| Formula | Symmetry | System | Theory | Remark | Result |
|---|---|---|---|---|---|
| CuCN (copper cyanide) | P6mm | +2.4% biaxial strain parallel to (11-20) | r²SCAN | - | hole mass (harmonic mean over directions) 2.259 m_e; mean in-plane stress, positive in tension 6.877 GPa |
| HfPtS₃Te | P3m1 | - | LAK | - | hole mass (harmonic mean over directions) 1.723 m_e |
| cesium thallium nickel selenide CsTlNiSe₂ | Imm2 | - | r2SCAN-L | doubtful | hole mass (harmonic mean over directions) 1.789 m_e |
| Ba₂Ca₂AsBiS | I4mm | - | PBEsol | - | hole mass (harmonic mean over directions) 0.198 m_e |
| Hf2ZrSnS8 | C2/m | - | r2SCAN+D3(BJ) | - | hole mass (harmonic mean over directions) 0.816 m_e |
| PtS2Cl2 | C2/m | - | r2SCAN+D3(BJ) | doubtful | hole mass (harmonic mean over directions) 0.653 m_e |
| tin molybdenum sulfide SnMoS₄ | Cm | - | r2SCAN+rVV10 | doubtful: the gap is so narrow that the bands may be inverted | hole mass (harmonic mean over directions) 0.848 m_e |
| Al₆AsSb₅ | Pmm2 | - | PBEsol | - | hole mass (harmonic mean over directions) 0.287 m_e; shear modulus (Hill average) 30.17 GPa; Young's modulus (Hill average) 76.76 GPa; Poisson's ratio (Hill average) 0.272; Vickers hardness (empirical estimate) 4.555 GPa |